DFT results

## Y2Ni2CSi2 (space group C2/m), at 1.5 GPa
HSE06 results
density of states within about 0.2 eV of the Fermi level: 0.393 states/eV per atom